Simulation summary

formula, symmetry, functional, mean hole mass [mₑ]
GeSiBr, P-3m1, "r²SCAN, averaged at 300 K, over all directions", 0.53